Computed values

ZnRh2SiS6 [Imma] | PET-MAD, harmonic, on a structure that the potential relaxed and DFT didn't | first phononic band gap edge ratio from a machine-learned interatomic potential (upper/lower, 1 when there is no gap): 1 | ZPE (MLIP): 46.9 meV/atom | harmonic lattice entropy at 298 K from ML force field phonons: 241 J/(mol K)
rhombohedral Ca2Mg3Al [R-3m, rhombohedral] | DFT (r2SCAN) | formation energy relative to the convex hull: 30 meV/atom | cohesive energy (E_coh): 2.31 eV per atom | density of states at the Fermi level: 0.61 per eV per atom | unrenormalised electronic heat capacity coefficient: 8.58 mJ/(mol K²) | density ρ: 1.90 g/cm³
monoclinic BaLaCoO4 [Cm, monoclinic] | r²SCAN+U | formation energy relative to the convex hull: 54 meV/atom | density of states at the Fermi level: 0.12 per eV per atom | unrenormalised electronic heat capacity coefficient: 1.96 mJ/(mol K²) | density ρ: 6.74 g/cm³
monoclinic Ta2Mo4Ga3C3 [C2/c, monoclinic] | DFT (r2SCAN) | formation energy relative to the convex hull: 68 meV/atom | cohesive energy (E_coh): 6.10 eV per atom | density of states at the Fermi level: 0.62 per eV per atom | unrenormalised electronic heat capacity coefficient: 17.4 mJ/(mol K²) | density ρ: 10.11 g/cm³ | formation energy per atom including spin-orbit coupling: -0.278 eV per atom